| compound | space group | functional | quasiparticle weight at the valence band maximum | quasiparticle weight at the conduction band minimum |
|---|---|---|---|---|
| CuHgInTe₃ | Cm | GW (G0W0 from HSE06) | 0.75 | 0.78 |
| scheelite-type LaAsO₄ | - | GW (G0W0 from r2SCAN) | 0.78 | 0.81 |
| spinel Co₃Se₄ | - | GW (G0W0 from r2SCAN) | 0.68 | 0.67 |
| Hg₃O₂Cl₂ | P2₁/c | GW (G0W0 from r2SCAN) | 0.73 | 0.78 |
| CoGaTeO6 | P42nm | GW (G0W0 from r2SCAN) | 0.69 | 0.73 |